First-principles data

According to r²SCAN+rVV10, CaICl in C2/m has a volume of the conventional unit cell of 410.2 Å³ and a number of atoms in the cell of 12.

According to GGA-PBE, CdI2-type magnesium diiodide has a volume of the conventional unit cell (Z = 1) of 120.4 Å³.

According to r²SCAN, Zr12PtIn3 in P4/mmm has a volume of the conventional unit cell (16 atoms) of 348.0 Å³ and a volume per atom of 21.75 Å³.

At the HSEsol level, NaIn(TeO3)2 in Pbca shows a volume of the conventional unit cell of 1169 Å³ and a number of atoms in the cell of 80.

According to GGA-PBEsol, BaCuZrO4 in I4mm has a volume of the conventional unit cell (14 atoms) of 186.1 Å³ and a volume per atom of 13.30 Å³.

At the r²SCAN+rVV10 level, Nb2Ni4Al3Ge3 in I4/mmm shows a volume of the conventional unit cell (Z = 2) of 319.4 Å³.

At the RPBE level, CdMgZnO3 in Cm shows a volume of the conventional unit cell of 342.7 Å³ and a number of formula units Z of 4.

According to r²SCAN+rVV10, ZnAlAsO in Pca2_1 has a volume of the conventional unit cell (Z = 4) of 260.0 Å³.

According to PET-OMAD-S (machine-learned potential), ordered LiCl0.75Br0.25 in Cmmm has a volume of the conventional unit cell (16 atoms) of 274.9 Å³.

At the HSE level, TiZrIn in P63/mmc shows a volume of the conventional unit cell (6 atoms) of 121.2 Å³.

According to vdW-DF2, ScAgSn in P-6m2 has a volume of the conventional unit cell of 69.10 Å³ and a number of formula units Z of 1.

At the r²SCAN-L level, HfIrRhIn in I-4m2 shows a volume of the conventional unit cell (Z = 2) of 135.7 Å³.

According to GGA-PBE, CsCl-type AlIr has a volume of the conventional unit cell of 27.37 Å³ and a number of formula units Z of 1.

According to r²SCAN+rVV10, YCF7 in P2_1 has a volume of the conventional unit cell of 237.1 Å³ and a number of formula units Z of 2.

According to r²SCAN, ordered Hg0.5Zn0.5Te in P-4m2 has a volume of the conventional unit cell of 255.1 Å³ and a number of atoms in the cell of 8.

At the PET-OMat-S (machine-learned potential) level, Ir2CuTa in Fm-3m shows a volume of the conventional unit cell of 237.6 Å³ and a number of atoms in the cell of 16.